Calculated properties

crystal  symmetry  functional  result
Zn2CdMg2S5  I-4m2, No. 119  HISS  unit-cell volume (20 atoms) 435.3 Å³; volume per atom 21.76 Å³
WMoPb2O8  I-4, No. 82  DFT (r2SCAN)  cell volume 360.8 Å³; number of formula units Z 2; volume per atom 15.03 Å³
AlGa2As3  Imm2, No. 44  GFN1-xTB (tight binding)  unit cell volume (Z = 2) 278.2 Å³
NiO2H2  Cm, No. 8  r²SCAN+U+rVV10  volume of the unit cell (20 atoms) 148.2 Å³; volume per atom 7.410 Å³
PbSn3Te4  Pm-3m, No. 221  DFT (PBEsol)  cell volume V 252.8 Å³; number of formula units Z 1
Co2GeS4  Fd-3m  DFT (r2SCAN)  cell volume 917.8 Å³; number of atoms in the cell 56
Sc4AsS4  I4/m, No. 87  hybrid DFT (HSE06)  unit-cell volume (Z = 2) 361.1 Å³; volume per atom 20.06 Å³
SnCdAg2Se3Te  Ama2, No. 40  PET-OMat-S (machine-learned potential)  volume of the unit cell (Z = 4) 976.9 Å³; volume per atom 30.53 Å³
U3N5  R-3m, No. 166  DFT (r2SCAN)  unit cell volume (hexagonal axes, 24 atoms) 314.4 Å³
rock-salt AlAs  -  revPBE+D3(BJ)  unit cell volume (Z = 4) 139.1 Å³
Be4PoSe3  P3m1  r²SCAN+rVV10  volume of the unit cell 151.8 Å³; number of formula units Z 1
Zr6GeBi2  P-6, No. 174  MACE-MPA-0 (machine-learned potential)  unit-cell volume 205.2 Å³; number of atoms in the cell 9
ZnCdHg2SeTe3  Pmm2  DFT-LDA  unit cell volume (8 atoms) 240.0 Å³
BaAs  P-6m2, No. 187  DFT (PBEsol)  cell volume V 139.3 Å³; number of formula units Z 2
NiCoFe2  I4/mmm, No. 139  DFT (PBE)  conventional cell volume 90.87 Å³; number of formula units Z 2
Cu2HgPbSe4  I-42m  HISS  cell volume 402.7 Å³; number of atoms in the cell 16